1. Ca$_{10}$Bi$_{3}$Sb$_{3}$ (space group No. 189): r²SCAN+rVV10 energy above hull (E$_{hull}$) 12 meV/atom, atomization energy per atom 3.50 eV/atom, total density of states (TDOS) at E$_{F}$ 0.10 per eV per atom, unenhanced Sommerfeld coefficient γ 3.7 mJ/(mol K²), density ρ 4.63 g/cm³, energy of formation including the spin-orbit interaction -1.098 eV/atom
2. Pt2Ga2Bi (space group I4/mmm): DFT (r2SCAN) energy above hull (E$_{hull}$) 114 meV/atom, atomization energy per atom 4.32 eV/atom, total density of states (TDOS) at E$_{F}$ 0.41 per eV per atom, unenhanced Sommerfeld coefficient γ 4.85 mJ/(mol K²), density ρ 13.16 g/cm³, energy of formation including the spin-orbit interaction -0.399 eV/atom
3. IrCuIn$_{4}$ (space group No. 123): DFT (r2SCAN) energy above hull (E$_{hull}$) 19 meV/atom, atomization energy per atom 3.62 eV/atom, total density of states (TDOS) at E$_{F}$ 0.46 per eV per atom, unenhanced Sommerfeld coefficient γ 6.48 mJ/(mol K²), density ρ 9.37 g/cm³, energy of formation including the spin-orbit interaction -0.177 eV/atom
4. Y$_{3}$Rh$_{4}$Si$_{4}$ (space group No. 71): DFT (r2SCAN) energy above hull (E$_{hull}$) 20 meV/atom, atomization energy per atom 5.93 eV/atom, total density of states (TDOS) at E$_{F}$ 0.46 per eV per atom, unenhanced Sommerfeld coefficient γ 11.9 mJ/(mol K²), density ρ 6.66 g/cm³
5. Ca$_{2}$Rh$_{4}$SnGe$_{3}$ (space group No. 115): DFT (r2SCAN) energy above hull (E$_{hull}$) 61 meV/atom, atomization energy per atom 4.84 eV/atom, total density of states (TDOS) at E$_{F}$ 0.46 per eV per atom, unenhanced Sommerfeld coefficient γ 10.8 mJ/(mol K²), density ρ 7.40 g/cm³, energy of formation including the spin-orbit interaction -0.750 eV/atom
6. TiNbCP (space group No. 164): DFT (r2SCAN) energy above hull (E$_{hull}$) 13 meV/atom, atomization energy per atom 6.56 eV/atom, total density of states (TDOS) at E$_{F}$ 0.21 per eV per atom, unenhanced Sommerfeld coefficient γ 2.00 mJ/(mol K²), density ρ 5.81 g/cm³
7. TaNi$_{4}$Ag (space group No. 216): DFT (r2SCAN) energy above hull (E$_{hull}$) 99 meV/atom, atomization energy per atom 5.03 eV/atom, total density of states (TDOS) at E$_{F}$ 0.64 per eV per atom, unenhanced Sommerfeld coefficient γ 9.00 mJ/(mol K²), density ρ 11.73 g/cm³, energy of formation including the spin-orbit interaction -0.129 eV/atom
8. Ir$_{6}$ZnGa$_{5}$ (space group No. 65): DFT (r2SCAN) energy above hull (E$_{hull}$) 0.0 meV/atom, atomization energy per atom 5.32 eV/atom, total density of states (TDOS) at E$_{F}$ 0.14 per eV per atom, unenhanced Sommerfeld coefficient γ 4.1 mJ/(mol K²), density ρ 15.78 g/cm³, energy of formation including the spin-orbit interaction -0.424 eV/atom
9. YZn$_{2}$Ga$_{2}$ (space group No. 139): DFT (r2SCAN) energy above hull (E$_{hull}$) 0.0 meV/atom, atomization energy per atom 3.07 eV/atom, total density of states (TDOS) at E$_{F}$ 0.21 per eV per atom, unenhanced Sommerfeld coefficient γ 2.40 mJ/(mol K²), density ρ 6.66 g/cm³
10. Mg$_{3}$Ag$_{2}$Ga$_{4}$Al$_{2}$ (space group No. 164): DFT (r2SCAN) energy above hull (E$_{hull}$) 56 meV/atom, atomization energy per atom 2.76 eV/atom, total density of states (TDOS) at E$_{F}$ 0.21 per eV per atom, unenhanced Sommerfeld coefficient γ 5.4 mJ/(mol K²), density ρ 5.00 g/cm³
11. YFe6Si6 (space group P6/mmm): DFT (r2SCAN) energy above hull (E$_{hull}$) 41 meV/atom, atomization energy per atom 4.98 eV/atom, total density of states (TDOS) at E$_{F}$ 0.34 per eV per atom, unenhanced Sommerfeld coefficient γ 10.5 mJ/(mol K²), density ρ 5.83 g/cm³
12. TiTa$_{2}$Ir$_{3}$ (space group No. 65): DFT (r2SCAN) energy above hull (E$_{hull}$) 26 meV/atom, atomization energy per atom 7.73 eV/atom, total density of states (TDOS) at E$_{F}$ 0.64 per eV per atom, unenhanced Sommerfeld coefficient γ 9.06 mJ/(mol K²), density ρ 17.57 g/cm³, energy of formation including the spin-orbit interaction -0.736 eV/atom
13. CaMg12Zn5 (space group Immm): DFT (r2SCAN) energy above hull (E$_{hull}$) 78 meV/atom, atomization energy per atom 1.69 eV/atom, total density of states (TDOS) at E$_{F}$ 0.39 per eV per atom, unenhanced Sommerfeld coefficient γ 16.7 mJ/(mol K²), density ρ 2.86 g/cm³
14. Hf$_{2}$RhPd (space group No. 12): DFT (r2SCAN) energy above hull (E$_{hull}$) 1 meV/atom, atomization energy per atom 6.38 eV/atom, total density of states (TDOS) at E$_{F}$ 0.64 per eV per atom, unenhanced Sommerfeld coefficient γ 6.08 mJ/(mol K²), density ρ 13.01 g/cm³, energy of formation including the spin-orbit interaction -0.817 eV/atom
15. Y$_{5}$PtIn$_{4}$ (space group No. 123): DFT (r2SCAN) energy above hull (E$_{hull}$) 48 meV/atom, atomization energy per atom 4.33 eV/atom, total density of states (TDOS) at E$_{F}$ 0.54 per eV per atom, unenhanced Sommerfeld coefficient γ 12.7 mJ/(mol K²), density ρ 7.17 g/cm³, energy of formation including the spin-orbit interaction -0.744 eV/atom
16. Hg$_{2}$NiPoO$_{6}$ (space group No. 148): r²SCAN+U energy above hull (E$_{hull}$) 75 meV/atom, total density of states (TDOS) at E$_{F}$ 0.02 per eV per atom, unenhanced Sommerfeld coefficient γ 0.5 mJ/(mol K²), density ρ 10.1 g/cm³, energy of formation including the spin-orbit interaction -0.646 eV/atom
17. LaY2S3 (space group Immm): DFT (r2SCAN) energy above hull (E$_{hull}$) 21 meV/atom, atomization energy per atom 5.81 eV/atom, total density of states (TDOS) at E$_{F}$ 0.49 per eV per atom, unenhanced Sommerfeld coefficient γ 6.96 mJ/(mol K²), density ρ 5.06 g/cm³
18. Sc4AgZnAl2 (space group R-3m): DFT (r2SCAN) energy above hull (E$_{hull}$) 7 meV/atom, atomization energy per atom 3.86 eV/atom, total density of states (TDOS) at E$_{F}$ 0.66 per eV per atom, unenhanced Sommerfeld coefficient γ 12.48 mJ/(mol K²), density ρ 4.34 g/cm³
19. Mg$_{4}$RuIrSn$_{2}$ (space group No. 187): DFT (r2SCAN) energy above hull (E$_{hull}$) 21 meV/atom, atomization energy per atom 3.66 eV/atom, total density of states (TDOS) at E$_{F}$ 0.61 per eV per atom, unenhanced Sommerfeld coefficient γ 11.52 mJ/(mol K²), density ρ 6.77 g/cm³, energy of formation including the spin-orbit interaction -0.305 eV/atom
20. RhVTe$_{4}$ (space group No. 10): r²SCAN+rVV10 energy above hull (E$_{hull}$) 116 meV/atom, atomization energy per atom 3.86 eV/atom, total density of states (TDOS) at E$_{F}$ 0.63 per eV per atom, unenhanced Sommerfeld coefficient γ 8.94 mJ/(mol K²), density ρ 7.31 g/cm³, energy of formation including the spin-orbit interaction -0.400 eV/atom
21. MgCo$_{3}$In$_{2}$ (space group No. 123): DFT (r2SCAN) energy above hull (E$_{hull}$) 227 meV/atom, atomization energy per atom 3.27 eV/atom, total density of states (TDOS) at E$_{F}$ 0.39 per eV per atom, unenhanced Sommerfeld coefficient γ 5.52 mJ/(mol K²), density ρ 7.82 g/cm³
22. NiVTe$_{2}$ (space group No. 53): r²SCAN+rVV10 energy above hull (E$_{hull}$) 13 meV/atom, atomization energy per atom 4.12 eV/atom, total density of states (TDOS) at E$_{F}$ 0.20 per eV per atom, unenhanced Sommerfeld coefficient γ 1.92 mJ/(mol K²), density ρ 6.92 g/cm³, energy of formation including the spin-orbit interaction -0.401 eV/atom
23. Sr$_{3}$YMg$_{4}$ (space group No. 123): DFT (r2SCAN) energy above hull (E$_{hull}$) 41 meV/atom, atomization energy per atom 2.09 eV/atom, total density of states (TDOS) at E$_{F}$ 0.83 per eV per atom, unenhanced Sommerfeld coefficient γ 15.60 mJ/(mol K²), density ρ 2.72 g/cm³
24. Ru$_{2}$CrSi (space group No. 123): DFT (r2SCAN) energy above hull (E$_{hull}$) 103 meV/atom, atomization energy per atom 5.60 eV/atom, total density of states (TDOS) at E$_{F}$ 0.27 per eV per atom, unenhanced Sommerfeld coefficient γ 2.56 mJ/(mol K²), density ρ 9.16 g/cm³
25. Ti$_{2}$Ni$_{3}$Zn (space group No. 164): DFT (r2SCAN) energy above hull (E$_{hull}$) 28 meV/atom, atomization energy per atom 4.52 eV/atom, total density of states (TDOS) at E$_{F}$ 0.76 per eV per atom, unenhanced Sommerfeld coefficient γ 10.74 mJ/(mol K²), density ρ 7.35 g/cm³
26. Ta$_{4}$GaGeC$_{2}$ (space group No. 187): DFT (r2SCAN) energy above hull (E$_{hull}$) 23 meV/atom, atomization energy per atom 7.26 eV/atom, total density of states (TDOS) at E$_{F}$ 0.34 per eV per atom, unenhanced Sommerfeld coefficient γ 6.40 mJ/(mol K²), density ρ 13.04 g/cm³, energy of formation including the spin-orbit interaction -0.545 eV/atom
27. Pd$_{3}$PtSe$_{4}$ (space group No. 84): DFT (r2SCAN) energy above hull (E$_{hull}$) 1 meV/atom, atomization energy per atom 3.90 eV/atom, total density of states (TDOS) at E$_{F}$ 0.04 per eV per atom, unenhanced Sommerfeld coefficient γ 0.80 mJ/(mol K²), density ρ 8.57 g/cm³, energy of formation including the spin-orbit interaction -0.378 eV/atom
28. TiCuAg (space group No. 129): DFT (r2SCAN) energy above hull (E$_{hull}$) 69 meV/atom, atomization energy per atom 3.84 eV/atom, total density of states (TDOS) at E$_{F}$ 0.31 per eV per atom, unenhanced Sommerfeld coefficient γ 2.22 mJ/(mol K²), density ρ 7.94 g/cm³
29. YCoSn (space group C2/m): DFT (r2SCAN) energy above hull (E$_{hull}$) 191 meV/atom, atomization energy per atom 4.41 eV/atom, total density of states (TDOS) at E$_{F}$ 0.54 per eV per atom, unenhanced Sommerfeld coefficient γ 3.84 mJ/(mol K²), density ρ 7.09 g/cm³, energy of formation including the spin-orbit interaction -0.379 eV/atom
30. Pd$_{5}$SbTe (space group No. 123): DFT (r2SCAN) energy above hull (E$_{hull}$) 66 meV/atom, atomization energy per atom 3.94 eV/atom, total density of states (TDOS) at E$_{F}$ 0.57 per eV per atom, unenhanced Sommerfeld coefficient γ 9.38 mJ/(mol K²), density ρ 10.38 g/cm³, energy of formation including the spin-orbit interaction -0.315 eV/atom
31. HfZr$_{2}$Pd$_{9}$ (space group No. 123): DFT (r2SCAN) energy above hull (E$_{hull}$) 24 meV/atom, atomization energy per atom 5.39 eV/atom, total density of states (TDOS) at E$_{F}$ 0.26 per eV per atom, unenhanced Sommerfeld coefficient γ 7.2 mJ/(mol K²), density ρ 11.47 g/cm³, energy of formation including the spin-orbit interaction -0.833 eV/atom
32. Mn2Pd9Au (space group P4/mmm): DFT (r2SCAN) energy above hull (E$_{hull}$) 5 meV/atom, atomization energy per atom 4.17 eV/atom, total density of states (TDOS) at E$_{F}$ 0.83 per eV per atom, unenhanced Sommerfeld coefficient γ 23.5 mJ/(mol K²), density ρ 11.59 g/cm³, energy of formation including the spin-orbit interaction -0.269 eV/atom